Simulation summary

SbAsOS2 (space group Cmc21) by DFT (LDA) → cell volume (Z = 4) 387.9 Å³
Ba₂BiTaO₆ (space group P4/mmm) by DFT-PBEsol → cell volume 156.2 Å³, number of formula units Z 1
SnGe2S3 (space group Cm) by DFT (LDA) → cell volume (Z = 2) 246.8 Å³, volume per atom 20.56 Å³
MgZrTi (space group P4/nmm) by DFT-r2SCAN → cell volume (6 atoms) 125.3 Å³, volume per atom 20.89 Å³
YAuCd (space group P4/mmm) by PET-OMat-S (machine-learned potential) → cell volume (Z = 2) 136.8 Å³, volume per atom 22.81 Å³
IrRhPd₂ (space group C2/m) by MACE-MPA-0 (machine-learned potential) → cell volume (8 atoms) 117.5 Å³, volume per atom 14.68 Å³
GaMo4S8 (space group F-43m) by DFT-r2SCAN → cell volume (Z = 4) 938.6 Å³
Al3PSb2 (space group I-4m2) by DFT-PBEsol → cell volume 311.2 Å³, number of formula units Z 2, volume per atom 25.93 Å³
Ac2CuNiO6 (space group Fm-3m) by DFT-r2SCAN → cell volume 474.4 Å³, number of atoms in the cell 40, volume per atom 11.86 Å³
RbLi₂CeI₆ (space group R3) by r2SCAN+U → cell volume (hexagonal axes) 1209 Å³, number of atoms in the cell 30, volume per atom 40.29 Å³
CaO (space group F-43m) by DFT-r2SCAN → cell volume (Z = 4) 141.7 Å³
Cu₆Se₃SCl₄ (space group R3) by MACE-MPA-0 (machine-learned potential) → cell volume (hexagonal axes, Z = 3) 959.0 Å³
Mg₆Zn₂N (space group Fm-3m) by r2SCAN+rVV10 → cell volume 620.8 Å³, number of formula units Z 4
AuAlTeSe (space group Pmm2) by PET-OMat-S+D3(BJ) (machine-learned potential) → cell volume (4 atoms) 95.03 Å³, volume per atom 23.76 Å³
CoAuO₂ (space group R-3m) by r2SCAN+U → cell volume (hexagonal axes) 131.9 Å³, number of formula units Z 3
CdY₂Cu₂ (space group P4/mbm) by r2SCAN+D3(BJ) → cell volume (Z = 2) 205.5 Å³